First-principles data

Compound & Space group & Functional & Remark & Result \\
\hline
Ta6MoW4Rh & Imm2 & SevenNet-l3i5 (machine-learned potential) & - & unit cell volume (Z = 2) 406.0 Å³; volume per atom 16.92 Å³ \\
PbIn$_3$Pd$_2$ & Fmm2 & r2SCAN meta-GGA & - & unit cell volume 508.1 Å³; number of atoms in the cell 24; volume per atom 21.17 Å³ \\
NbTa$_7$N$_8$ & P$\bar{6}$m2 & HSE06 hybrid DFT & - & volume of the conventional unit cell 167.8 Å³; number of atoms in the cell 16 \\
LiFeP$_2$O$_7$ (lithium iron(III) pyrophosphate) & P2$_1$ & r2SCAN+U & - & unit cell volume 258.1 Å³; number of atoms in the cell 22; volume per atom 11.73 Å³ \\
Na2CeMgS4 & P2/m & r2SCAN meta-GGA & - & unit cell volume 174.7 Å³; number of atoms in the cell 8 \\
ZrSnSe4 & Imm2 & rVV10 & - & cell volume V 326.3 Å³; number of atoms in the cell 12 \\
Pb$_2$Al$_6$Mn & P$\bar{6}$2m & HISS & doubtful & conventional cell volume 182.5 Å³; number of formula units Z 1; volume per atom 20.27 Å³ \\
RhLaGe & P2$_1$/c & r2SCAN meta-GGA & - & conventional cell volume 264.2 Å³; number of atoms in the cell 12; volume per atom 22.02 Å³ \\
AlB2-type yttrium diboride & - & AM05 & - & unit cell volume (3 atoms) 35.35 Å³ \\
AuZn3 & Pm-3m & r2SCAN meta-GGA & - & unit cell volume 59.27 Å³; number of formula units Z 1; volume per atom 14.82 Å³ \\
SnZn$_2$AuSr & I4mm & vdW-DF-C09 & - & unit cell volume 220.7 Å³; number of atoms in the cell 10 \\
L12 CrPd3 & Pm-3m & rSCAN & not the ground state & unit cell volume 58.99 Å³; number of atoms in the cell 4 \\